Calculated properties

When Ga$_2$AgTa (space group P4/mmm) is calculated with HSE06, the electronic DOS in a window of about ±0.2 eV centered on the Fermi energy is 0.201 states/eV per atom and the Fermi velocity averaged over the Fermi surface is 8.346 10⁵ m/s.